Calculations on WRh₄Pt₄ (P1) with r²SCAN yield a Drude plasma energy ħΩ_p of 3.78 eV, a vF,rms of 2.79 ×10⁵ m/s, a ρ0 × λ of 10.6 ×10⁻¹⁶ Ω m², a lowest Drude plasma frequency of 3.27 eV, a maximum Drude plasma frequency of 4.15 eV and a resistivity–mean free path product along the best axis of 9.22 ×10⁻¹⁶ Ω m².
With HSE06+SOC, we obtain for valence-band holes in Ba₂MgBiSb (Cmc2₁) a thermopower S with 1e+18 carriers/cm³ at 600 K of 518 μV K⁻¹, a thermopower S with 1e+19 carriers/cm³ at 600 K of 325 μV K⁻¹, a thermopower S with 1e+20 carriers/cm³ at 600 K of 157 μV K⁻¹ and a thermopower S with 1e+21 carriers/cm³ at 600 K of 40 μV K⁻¹.
Calculations on CuIn (P6₃/mmc) (-3% uniaxial strain parallel to [1-100]) with MACE-MPA-0 (machine-learned potential) yield an E(ε) − E(0) of 1.388 meV atom⁻¹ and a longitudinal stress in uniaxial tension (+) or compression (−) of -0.818 GPa.
With r²SCAN, we obtain for Ti_V in V₂Fe₃Si (P6₃/mmc) (1 out of 12) (remark: doubtful: the cells may be in different spin or electronic states, so their differences needn't come from the stated change) a spin polarisation in the vicinity of the Fermi level of 28.76 %, a net spin magnetic moment per cell of 33.97 μB and a largest local magnetic moment (spin contribution) of 2.079 μB.